When ZrTiNb$_{4}$ (space group #10) is calculated with r2SCAN, the interband ε$_{2}$ at 0.5 eV is 104, the interband ε$_{2}$ at 0.75 eV is 79, the interband ε$_{2}$ at 1 eV is 51, the interband ε$_{2}$ at 1.25 eV is 42, the interband ε$_{2}$ at 1.5 eV is 30 and the interband ε$_{2}$ at 2 eV is 19.

We ran HSE06 on Ga$_{4}$Al$_{4}$P$_{5}$As$_{3}$ (space group #156) and found that its calculated minimum direct band gap is 1.841 eV.

We ran r2SCAN on CuScSeS (space group C2/m) and found that its bulk modulus B is 69 GPa.

When Sc5NS4 (space group I4/m) is calculated with r2SCAN, the 16 component of the elastic stiffness tensor in Voigt notation is 10.2 GPa.

We ran PBEsol on Zr8TaW (space group P-1) and found that its cell volume per atom is 20.9 Å3/atom.

When Sr$_{2}$Mn$_{2}$OTe$_{2}$F$_{2}$ (space group #139) is calculated with r²SCAN+rVV10, the magnetic moment per atom is 0.00 μ_B/atom.

We ran r2SCAN on Zr$_{2}$CoGa$_{3}$ (space group #194) and found that its N_4d(E$_{F}$) of Zr in states/(eV·Zr atom) is 0.63, its N_3d(E$_{F}$) of Co in states/(eV·Co atom) is 0.56, its N_4s(E$_{F}$) of Ga in states/(eV·Ga atom) is 0.017 and its N_4p(E$_{F}$) of Ga in states/(eV·Ga atom) is 0.11.

When BaMnIrO$_{6}$ (space group #149) is calculated with r²SCAN+U and HSE06, the maximum longitudinal piezoelectric coefficient e$_{33}$* is 0.06 C m⁻², the max. longitudinal piezo coefficient d is 0.2 pC/N, the highest shear-mode piezoelectric charge coefficient is 5.0 pC/N, the unsigned hydrostatic piezo coefficient d$_{h}$ is 0.0 pC/N, the maximum longitudinal g coefficient is 1.5 mV m/N and the max. thickness-mode k² is 0.0 %.

We ran PET-MAD-S 1.6 (machine-learned potential) on m-HfO$_{2}$ (-1.2% uniaxial strain along [100]) and found that its isotropic average of the lattice thermal conductivity tensor at 300 K is 12.79 W m-1 K-1 and its average lattice thermal conductivity of the isotopically pure crystal at 300 K is 12.84 W m-1 K-1. As measured, unstrained HfO2 (monoclinic, P21/c) has a thermal conductivity of 1.14 W/(m K).

When Hf3BN2 (space group Immm) is calculated with Eliashberg theory (on r²SCAN's linear response, with PBEsol's spin-orbit correction), the Sommerfeld constant from r2SCAN with any spin-orbit coupling correction included is 4.26 mJ/(mol K²), the T$_{c}$ (anisotropic Eliashberg, r2SCAN, any SOC correction included) is 0.9 K, the electron-phonon coupling constant is 0.43, the isotropic Migdal–Eliashberg critical temperature is 0.8 K, the clean-limit London penetration depth (r2SCAN, with any spin-orbit correction) is 45 nm and the ξ$_{0}$ (clean limit, r2SCAN + any SOC correction) is 897 nm.

When holes in Ca4MgSe5 (space group R-3m) is calculated with HSE06 + spin-orbit coupling, the Seebeck coefficient at 600 K and a carrier concentration of 1e+18 cm⁻³ is 565 μV K⁻¹, the Seebeck coefficient at 600 K and a carrier concentration of 1e+19 cm⁻³ is 369 μV K⁻¹, the Seebeck coefficient at 600 K and a carrier concentration of 1e+20 cm⁻³ is 184 μV K⁻¹ and the Seebeck coefficient at 600 K and a carrier concentration of 1e+21 cm⁻³ is 66 μV K⁻¹.

We ran r²SCAN+rVV10 on BiSbTe$_{2}$S (space group #160) (at 300 K) and found that its frequency at 50% cumulative lattice thermal conductivity is 29 cm-1 and its frequency at 90% cumulative lattice thermal conductivity is 109 cm-1.

When SrCaZnP$_{2}$ (space group #36) is calculated with r2SCAN, the refractive index for light polarized along the a axis is 2.945, the index of refraction for b-polarized light is 2.800 and the refractive index for light polarized along the c axis is 2.823.

We ran r2SCAN on Ni$_{3}$AgSi$_{6}$ (space group #166) and found that its spectral reflectance R(λ) at 450 nm is 46 %, its spectral reflectance R(λ) at 550 nm is 50 %, its spectral reflectance R(λ) at 633 nm is 49 % and its spectral reflectance R(λ) at 650 nm is 49 %.

We ran r2SCAN on ScPtAl (space group Pnma) and found that its pressure derivative of the highest mode frequency is 4.5 cm-1/GPa, its −d ln ω$_{max}$/d ln V is 1.74, its minimum mode Grüneisen parameter for frequencies at or above 50 cm-1 is 0.0 and its incompressibility is 133 GPa.

When DyRuAsO (space group #129) is calculated with r2SCAN, the λ is 0.21, the relative contribution of the three lowest phonon branches to λ is 33 %, the superconducting transition temperature neglecting 4f magnetic moments is 0.00 K, the T$_{c}$ (anisotropic gap, no 4f moments) is 0.00 K, the electronic heat capacity coefficient renormalised by electron-phonon coupling is 2.7 mJ/(K² mol of formula units) and the density of states at the Fermi level for both spins is 0.23 per eV per atom.